First-principles data

MACE-MPA-0 (machine-learned potential) predicts that cubic TiGe (F$\bar{4}$3m, #216) has a conventional cell volume of 206.3 Å³ and a number of atoms in the cell of 8. vdW-DF-cx predicts that orthorhombic Rb$_4$F$_3$Br (Pmmm, #47) has a conventional cell volume (8 atoms) of 222.5 Å³. r2SCAN meta-GGA predicts that cubic FePdSb$_6$ (Pn$\bar{3}$, #201) has a conventional cell volume of 788.8 Å³ and a number of formula units Z of 4. rVV10 predicts that Sn2SeS (Pmc21) has a conventional cell volume of 219.5 Å³ and a number of formula units Z of 2. DFT (PBEsol) gives rhombohedral Nb$_5$W$_2$ (R$\bar{3}$m, #166) a conventional cell volume (hexagonal axes, 21 atoms) of 354.6 Å³. r2SCAN meta-GGA gives hcp yttrium a conventional cell volume (2 atoms) of 67.48 Å³ and a volume per atom of 33.74 Å³. r2SCAN meta-GGA gives monoclinic CoNi$_8$Ir$_2$ (C2/m, #12) a conventional cell volume (22 atoms) of 249.9 Å³. DFT (PBEsol) gives tetragonal LaMoNAs (P4/nmm, #129) a conventional cell volume (8 atoms) of 139.0 Å³ and a volume per atom of 17.37 Å³.